Calculated properties

[GGA-PBEsol] CuPr2Sn4 (No. 62), wavelength: 633, thickness: 10: least plasma energy over polarisations = 2.66 eV, ratio of the second-greatest to the greatest of the three principal plasma energies = 0.94, reflectance at 633 nm = 58 %, plasmonic quality −ε1/ε2 at 633 nm = 0.09, lightness L* = 80, redness a* = 0.00
[r²SCAN] LaN5Th4 (No. 87): least plasma energy over polarisations = 5.67 eV, ratio of the second-greatest to the greatest of the three principal plasma energies = 0.94, share of sunlight that a flat surface absorbs = 37 %, transmittance of daylight through a film 10 nm thick = 81 %, plasmonic quality −ε1/ε2 at 633 nm = 1.24, reflectance at 633 nm = 57 %
[r²SCAN] Hf8Li3MgN16Zr4 (No. 139): least plasma energy over polarisations = 5.21 eV, ratio of the second-greatest to the greatest of the three principal plasma energies = 1, share of sunlight that a flat surface absorbs = 42 %, transmittance of daylight through a film 10 nm thick = 89 %, plasmonic quality −ε1/ε2 at 633 nm = 0.00, reflectance at 633 nm = 16 %
[r²SCAN+rVV10] Ba3LaZr2Ti2N8 (P4mm): least plasma energy over polarisations = 1.90 eV, ratio of the second-greatest to the greatest of the three principal plasma energies = 1, share of sunlight that a flat surface absorbs = 75 %, transmittance of daylight through a film 10 nm thick = 73 %, plasmonic quality −ε1/ε2 at 1550 nm = 1.51, reflectance at 1550 nm = 53 %
[r²SCAN] Bi5S7 (No. 12): least plasma energy over polarisations = 1.27 eV, ratio of the second-greatest to the greatest of the three principal plasma energies = 0.85, share of sunlight that a flat surface absorbs = 62 %, transmittance of daylight through a film 10 nm thick = 36 %, plasmonic quality −ε1/ε2 at 633 nm = 0.00, reflectance at 633 nm = 36 %
[r²SCAN] Al20N19Sc (No. 156): least plasma energy over polarisations = 0.00 eV, ratio of the second-greatest to the greatest of the three principal plasma energies = 1, share of sunlight that a flat surface absorbs = 74 %, plasmonic quality −ε1/ε2 at 555 nm = 0.00, reflectance at 555 nm = 13 %
[r²SCAN] Al3Fe8 (No. 166), wavelength: 633, thickness: 10: least plasma energy over polarisations = 5.25 eV, ratio of the second-greatest to the greatest of the three principal plasma energies = 1, reflectance at 633 nm = 58 %, plasmonic quality −ε1/ε2 at 633 nm = 0.21, lightness L* = 80, redness a* = -2
[r²SCAN+rVV10] In20O32SnZn3 (No. 215): least plasma energy over polarisations = 1.90 eV, ratio of the second-greatest to the greatest of the three principal plasma energies = 1, share of sunlight that a flat surface absorbs = 76 %, transmittance of daylight through a film 200 nm thick = 20 %, plasmonic quality −ε1/ε2 at 555 nm = 0.00, reflectance at 555 nm = 6 %